First-principles data

formula  symmetry  system  method  result
TiNbV4  F-43m  -  DFT-PBEsol  lowest Γ-point phonon frequency excluding acoustic modes (imaginary reported as negative) 147.5 cm^-1
Ag4Au3  Immm, #71  +3.6% uniaxial strain along [010]  EAM (force field)  lowest Γ-point phonon frequency excluding acoustic modes (imaginary reported as negative) 29.98 cm^-1
sphalerite-type CdSe  -  -1% biaxial strain in the (110) plane  DFT-HSE06  lowest Γ-point phonon frequency excluding acoustic modes (imaginary reported as negative) 164.5 cm^-1
CuSrSeF  P4/nmm, #129  +2% uniaxial strain along [110]  WC  lowest Γ-point phonon frequency excluding acoustic modes (imaginary reported as negative) 40.93 cm^-1
ordered CdSiP0.5Sb0.5As  C2, #5  +2% uniaxial strain along [010], other dimensions held  PET-MAD-S 1.6 (machine-learned potential)  lowest Γ-point phonon frequency excluding acoustic modes (imaginary reported as negative) 50.74 cm^-1
NbAlPb2O6  Fm-3m, #225  +3.6% shear strain between [001] and [110]  DFT-PBEsol  lowest Γ-point phonon frequency excluding acoustic modes (imaginary reported as negative) -44.72 cm^-1; mean high-frequency relative permittivity 6.888; mean long-wavelength refractive index 2.625
AlW4MgC2  P-6m2, #187  -  DFT-PBEsol  lowest Γ-point phonon frequency excluding acoustic modes (imaginary reported as negative) 53.95 cm^-1; phonon contribution to the basal-plane electrical resistivity at 300 K 22.75 uOhm cm; 300 K lattice-scattering resistivity along c 76.43 uOhm cm; λ 0.638; electron mean free path λ (300 K) 3.976 nm
Heusler SnPd2Hf  Fm-3m, #225  +1.6% biaxial strain in the (001) plane, other dimensions held  DFT-r2SCAN  lowest Γ-point phonon frequency excluding acoustic modes (imaginary reported as negative) 77.55 cm^-1